Simulation summary

Ba2CaB18 (No. 123)
functional: r²SCAN
avg. Bader vol. (Ba): 21.6 Å3
avg. Bader vol. (Ca): 13.5 Å3
avg. Bader vol. (B): 9.4 Å3

BaPdAgIn (No. 160)
functional: r²SCAN
avg. Bader vol. (Ba): 30.2 Å3
avg. Bader vol. (Pd): 26.6 Å3
avg. Bader vol. (Ag): 26.3 Å3
avg. Bader vol. (In): 26.4 Å3

Ca3PdAu8 (No. 160)
functional: r²SCAN
avg. Bader vol. (Ca): 13.8 Å3
avg. Bader vol. (Pd): 22.3 Å3
avg. Bader vol. (Au): 22.5 Å3

Fe2Al3 (I4/mmm)
functional: r²SCAN
avg. Bader vol. (Fe): 20.1 Å3
avg. Bader vol. (Al): 7.3 Å3

Y2Zn2Se (No. 166)
functional: r²SCAN
avg. Bader vol. (Y): 16.7 Å3
avg. Bader vol. (Zn): 22.2 Å3
avg. Bader vol. (Se): 32.8 Å3

La5AsS4 (No. 139)
functional: r2SCAN+rVV10
avg. Bader vol. (La): 22.7 Å3
avg. Bader vol. (As): 32.7 Å3
avg. Bader vol. (S): 28.7 Å3

CrVO5 (No. 62)
functional: r2SCAN+U
avg. Bader vol. (Cr): 7.2 Å3
avg. Bader vol. (V): 7.1 Å3
avg. Bader vol. (O): 15.6 Å3

Mg2ZnN2 (I4/mmm)
functional: r²SCAN
avg. Bader vol. (Mg): 5.1 Å3
avg. Bader vol. (Zn): 15.5 Å3
avg. Bader vol. (N): 16.9 Å3

Ti2AuB2 (No. 65)
functional: r²SCAN
avg. Bader vol. (Ti): 9.1 Å3
avg. Bader vol. (Au): 21.5 Å3
avg. Bader vol. (B): 9.5 Å3

YNi2Ge3 (No. 139)
functional: r²SCAN
avg. Bader vol. (Y): 14.8 Å3
avg. Bader vol. (Ni): 14.3 Å3
avg. Bader vol. (Ge): 18.2 Å3

C26H24Cl2CoN8O10S2 (No. 2)
functional: r2SCAN+rVV10
avg. Bader vol. (Co): 9.4 Å3
avg. Bader vol. (C): 9.9 Å3
avg. Bader vol. (O): 16.4 Å3
avg. Bader vol. (N): 13.8 Å3
avg. Bader vol. (H): 5.9 Å3
avg. Bader vol. (S): 24.9 Å3

ordered LaGe1.5Si0.5 (No. 69)
functional: r²SCAN
avg. Bader vol. (La): 23.4 Å3
avg. Bader vol. (Ge): 24.3 Å3
avg. Bader vol. (Si): 22.5 Å3